DFT results

r2SCAN+rVV10 with HSE06 band edges run on Pnma GeS(001) on R3m GeTe(11-20) finished: conduction band lineup (GeS measured from GeTe) = 0.66 eV
r2SCAN+rVV10 with dielectric-dependent hybrid r2SCAN band edges run on F-43m ZnSe(100) on F-43m AlAs(100), fit 2 (remark: this method missed its lab check) finished: conduction band lineup (ZnSe measured from AlAs) = 0.28 eV
r2SCAN+rVV10 with dielectric-dependent hybrid r2SCAN band edges run on F-43m ZnS(110) covered by F-43m BeSe(110) (remark: this method missed its lab check) finished: conduction band lineup (BeSe measured from ZnS) = 0.36 eV
r2SCAN+rVV10 with dielectric-dependent hybrid r2SCAN band edges run on F-43m GaAs(110) covered by Fd-3m Si(110) (remark: this method missed its lab check) finished: conduction band lineup (Si measured from GaAs) = -0.45 eV [observed: the interface of Si with GaAs: conduction band offset = 0.19 eV (GaAs's edge is the higher, (110) face, amorphous Si on GaAs(110), photoemission)]